First-principles data

hybrid DFT (HSE06) predicts that a nitrogen-for-oxygen substitution in GeSi2O6 (space group C2/c) (Wyckoff site 8f, x = 0.11, y = 0.3, z = 0.15) (remark: further charges may be stable) has a transition level above valence band (0/-1) of 3.54 eV and a transition level below conduction band (0/-1) of 3.09 eV.

hybrid DFT (HSE06) gives GaInAg2O4 (space group P-3m1) a calculated least direct gap of 2.74 eV.

r2SCAN+rVV10 gives Au3PTe4 (space group Pmn21) a density of 8.17 g/cm³, an energy above competing phases of 199 meV/atom, a cohesive energy of 3.01 eV/atom and a states at Fermi level of 0.08 per eV per atom.

DFT (r2SCAN) predicts that KN5 (space group Pnma) has a calculated least direct gap of 6.09 eV.

DFT (r2SCAN) gives RhSc3S6 (space group R-3) an electron Frohlich coupling of 0.743, an electron polaron binding of 31 meV, an electron polaron mass of 1.1 m_e and a mean longitudinal polar phonon of 41 meV.

BSE on r2SCAN predicts that CuLuO3 (space group Pnma) (element: O, site: O1) has a depth of the O K edge's first peak under the conduction band by the Bethe-Salpeter equation of 0.3 eV and a linear dichroism of the O K edge of 4.23 Mb.

DFT (LDA) gives B3As2Sb (space group P3m1) (-1.5% isotropic strain within the (10-10) plane) a calculated band gap of 0.52 eV.

hybrid DFT (HSE06) gives NaAgMnI4 (space group I-4) a sizes of the largest moments within atomic spheres (Mn) of 4.53 μB.

MS2 predicts that CuZnPt7 (space group P312) (remark: doubtful: it includes the strain energy of another functional's geometry) has a formation energy of -0.19 eV per atom.

PET-OMat-S (machine-learned potential) predicts that InY2N (space group P63/mmc) has a lowest optical phonon at the zone centre (negative if imaginary) of 47.84 cm⁻¹.

DFT (r2SCAN) gives Zn3CuRh2 (space group Cmmm) a density of 9.86 g/cm³, an energy above competing phases of -3 meV/atom, a cohesive energy of 3.58 eV/atom and a states at Fermi level of 0.17 per eV per atom.

DFT (r2SCAN) gives FeTa2B2 (space group P4/mbm) a formation energy of -0.72 eV per atom.

DFT (r2SCAN) predicts that AlMnCrB2 (space group Amm2) has a states at the Fermi level per eV per atom of its element (Cr 3d) of 0.79, a states at the Fermi level per eV per atom of its element (Mn 3d) of 0.80, a states at the Fermi level per eV per atom of its element (Al 3p) of 0.11 and a states at the Fermi level per eV per atom of its element (B 2p) of 0.078.

optB86b-vdW predicts that Ta3Se2 (space group I4/mmm) has a volume of 19.4 Å³ per atom.

DFT (r2SCAN) gives GaZr4C2S (space group P-6m2) a resistivity times mean free path along worst axis of 54.8 ×10⁻¹⁶ Ω m².

DFT-PBEsol gives SnPb2STe2 (space group P3m1) (P = 6 GPa) (remark: doubtful: the gap is so narrow that the bands may be crossed or inverted) a calculated band gap of 0.10 eV.